{"compound": "WFe2Ni", "space_group": "P4/mmm", "method": "r²SCAN-L", "cell volume (4 atoms) [Å³]": 47.47, "volume per atom [Å³]": 11.87}
{"compound": "Ta3TiV2C6", "space_group": "P3m1", "method": "r²SCAN+SOC", "cell volume [Å³]": 122.9, "number of formula units Z": 1}
{"compound": "Au3V2O8", "space_group": "P-1", "method": "r²SCAN+U", "cell volume (Z = 1) [Å³]": 183.6, "volume per atom [Å³]": 14.12}
{"compound": "HfTeH2", "space_group": "R3m", "method": "TM", "cell volume (hexagonal axes) [Å³]": 160.7, "number of formula units Z": 3}
{"compound": "WC", "space_group": "P63mc", "method": "PET-MAD-S 1.6 (machine-learned potential)", "cell volume (Z = 2) [Å³]": 50.16, "volume per atom [Å³]": 12.54}
{"compound": "Ag2CdSiTe3Se", "space_group": "Cm", "method": "HSE06+D3", "cell volume (16 atoms) [Å³]": 455.8}
{"compound": "ordered Zr0.5Ti0.5O2", "space_group": "C2/c", "method": "r²SCAN+rVV10", "cell volume [Å³]": 253.2, "number of atoms in the cell": 24, "volume per atom [Å³]": 10.55}
{"compound": "BeZnSn2P2As2", "space_group": "P1", "method": "HSE06", "cell volume (Z = 1) [Å³]": 179.4}
{"compound": "Na2MgO2", "space_group": "Immm", "method": "r²SCAN", "cell volume [Å³]": 139.0, "number of formula units Z": 2}
{"compound": "HgCd3", "space_group": "P63/mmc", "method": "r²SCAN", "cell volume (8 atoms) [Å³]": 178.8, "volume per atom [Å³]": 22.35}
{"compound": "Ti4FeRh", "space_group": "P4/mmm", "method": "r²SCAN", "cell volume (Z = 1) [Å³]": 88.14}
{"compound": "LiLuPdGe", "space_group": "F-43m", "method": "r²SCAN", "cell volume (16 atoms) [Å³]": 262.0}
{"compound": "DyPS4", "space_group": "I41/acd", "method": "r²SCAN", "cell volume (96 atoms) [Å³]": 2191}
{"compound": "HfZrSnO5", "space_group": "P21/c", "method": "r²SCAN+rVV10", "cell volume (32 atoms) [Å³]": 416.0}
{"compound": "Ta2Mo3VC3", "space_group": "P3m1", "method": "r²SCAN+D3(BJ)", "cell volume (Z = 1) [Å³]": 112.6}
{"compound": "AlB2-type TaB2", "space_group": "P6/mmm", "method": "SevenNet-l3i5 (machine-learned potential)", "cell volume [Å³]": 27.77, "number of formula units Z": 1}